rhombohedral Ca2SeSO2 (space group R3m) by AM05 → unit-cell volume (hexagonal axes) 340.6 Å³, number of atoms in the cell 18, volume per atom 18.92 Å³
Pd<sub>5</sub>Cu<sub>2</sub>Ga (space group Pbam) by r²SCAN → cell volume V 223.2 Å³, number of formula units Z 2
Cd<sub>3</sub>Zn<sub>2</sub>S<sub>4</sub>Se (space group R3m) by PBE0+SOC → unit cell volume (hexagonal axes, 30 atoms) 713.0 Å³
Sc<sub>3</sub>CuGa<sub>3</sub> (space group C2/m) by r²SCAN → conventional cell volume (Z = 4) 516.0 Å³, volume per atom 18.43 Å³
SrScAgSe<sub>3</sub> (space group Cmcm) by PET-OMat-S+D3(BJ) (machine-learned potential) → unit cell volume (Z = 4) 556.9 Å³
CdGeN2 (space group I-42d) by r²SCAN → unit cell volume (16 atoms) 210.1 Å³
PdAg<sub>5</sub>Sn<sub>2</sub> (space group P3m1) by r²SCAN → unit cell volume (8 atoms) 152.7 Å³
Mg<sub>2</sub>Pb<sub>2</sub>Se<sub>3</sub>Te (space group P1) by r²SCAN → volume of the unit cell 216.2 Å³, number of atoms in the cell 8
BaFe<sub>2</sub>Se<sub>3</sub> (space group Pnma) by AM05 → unit cell volume (Z = 4) 547.4 Å³
L12 AuCu3 (space group Pm-3m) by GGA-PBE → conventional cell volume (4 atoms) 54.68 Å³
ordered Ge<sub>1.5</sub>Si<sub>1.5</sub>C (space group Pmm2) by r2SCAN+SOC → volume of the unit cell 126.7 Å³, number of atoms in the cell 8, volume per atom 15.84 Å³
Bi<sub>2</sub>S<sub>2</sub>Te (space group C2/m) by rVV10 (remark: doubtful: it relaxed to a cell whose proportions differ from the given one's by over 8%) → cell volume 297.4 Å³, number of formula units Z 2